| compound | symmetry | theory | result |
|---|---|---|---|
| BaSrPtO3 | C2/m | MACE-MPA-0 (machine-learned potential) | unit cell volume 406.4 Å³; number of atoms in the cell 24 |
| NaP4N7 | C2/c | r²SCAN | volume of the unit cell 528.0 Å³; number of formula units Z 4 |
| PtAgO2 | P2/m | vdW-DF2 | cell volume V (Z = 2) 120.9 Å³ |
| CdZnTe2 | Fdd2 | GGA-PBEsol | conventional cell volume 988.8 Å³; number of formula units Z 8 |
| K3MnO4 | Pmn21 | GGA-PBE | unit cell volume 330.2 Å³; number of atoms in the cell 16 |
| InGaTe2 | I222 | GGA-PBE | conventional cell volume 494.7 Å³; number of formula units Z 4 |
| TiPtAu | P4/nmm | r²SCAN+SOC | volume of the conventional unit cell (Z = 2) 96.63 Å³ |
| In3AlSb4 | Cm | r²SCAN | unit-cell volume 1078 Å³; number of formula units Z 4 |